Q: What does HSE06 give for monoclinic Cu4I2S (space group P21, no. 4)?
A: The calculated direct gap Eg^dir is 2.15 eV.

Q: What does HSE06 give for rhombohedral CsF3Ge (space group R3m, no. 160)?
A: The calculated direct gap Eg^dir is 5.02 eV.

Task: estimate the HSE06 result for tetragonal KNaO4W (space group I-4, no. 82).
Answer: calculated direct gap Eg^dir 6.58 eV, density ρ 3.77 g/cm3 and formation energy with respect to competing phases 34 meV/atom

Task: estimate the HSE06 result for ternary skutterudite Co2Ge3Te3.
Answer: calculated direct gap Eg^dir 1.16 eV
Experimentally, it has a band gap of 0.77 eV (n-type).